DFT results

formula; symmetry; theory; result
In2IrLa4; C2/m; DFT-r2SCAN; "cell volume V (14 atoms) 444.5 Å³; volume per atom 31.75 Å³"
AlTiZn2; P4/mmm; PET-OMAD-S (machine-learned potential); volume of the conventional unit cell (4 atoms) 58.44 Å³